{"compound": "VO2(B) (VO2)", "method": "r²SCAN, quasi-harmonic to first order, at constant pressure, with the electrons' part, if any", "r2SCAN isobaric heat capacity at 300 K [J/(mol K)]": 57.6, "measured": "V2O4 (P21/c): heat capacity 118 J/(mol K) (298 K)"}